Computed values

We ran PBEsol on Zr2Co12P7 (space group P-6) and found that its density of states within about 0.4 eV of the Fermi level is 0.757 states/eV per atom, its spin polarisation near the Fermi level is -15.77 % and its largest spin moment on one atom is 0.671 μB.
When Cd_Pd (15-fold site) in hexagonal CaPd12 (space group P6/mmm) (doped with 8.33% cadmium) is calculated with r2SCAN (remark: doubtful), the density of states within about 0.4 eV of the Fermi level is 1.176 states/eV per atom.
When Hf6ZrTiRh4 (space group I4mm) is calculated with optB88-vdW, the density of states within about 0.4 eV of the Fermi level is 0.792 states/eV per atom.
We ran PBEsol on monoclinic Mn6Fe3Co2Ni (space group Cm) ((001) biaxial strain, ε = +1%) and found that its density of states within about 0.4 eV of the Fermi level is 1.346 states/eV per atom, its energy relative to the unstrained cell is 3.465 meV/atom and its mean in-plane stress, positive in tension is 5.350 GPa.
When CrPSiO (space group Pmc21) (spins parallel) is calculated with r2SCAN, the density of states within about 0.4 eV of the Fermi level is 0.312 states/eV per atom, the spin polarisation near the Fermi level is 1.59 % and the largest spin moment on one atom is 3.599 μB.
We ran OFR2 on monoclinic CuBrCl (space group P2/m) and found that its density of states within about 0.4 eV of the Fermi level is 0.467 states/eV per atom, its spin polarisation near the Fermi level is -28.38 % and its largest spin moment on one atom is 0.500 μB.
When monoclinic Fe3Au8 (space group C2/m) (NSP calculation) is calculated with mBEEF, the density of states within about 0.4 eV of the Fermi level is 0.972 states/eV per atom.
When BaCuO2 (space group P3121) is calculated with PBEsol, the density of states within about 0.4 eV of the Fermi level is 0.592 states/eV per atom.
We ran r2SCAN on hexagonal Hf4CdC3 (space group P6_3/mmc) (same cell size and shape as Ti4CdC3) and found that its density of states within about 0.4 eV of the Fermi level is 0.220 states/eV per atom.
When monoclinic TaW3Se5Te3 (space group Pm) is calculated with r2SCAN, the density of states within about 0.4 eV of the Fermi level is 0.272 states/eV per atom.
When Ca_i⁰ in tetragonal CaHfAg2Sb4 (space group P4mm) (supercell of 32 atoms) is calculated with r2SCAN+D3(BJ)-ATM, the density of states within about 0.4 eV of the Fermi level is 0.265 states/eV per atom.
We ran LDA on Ca_Sr in tetragonal Sr2PtNSb (space group P4/mmm) (1 out of 12) and found that its density of states within about 0.4 eV of the Fermi level is 0.303 states/eV per atom.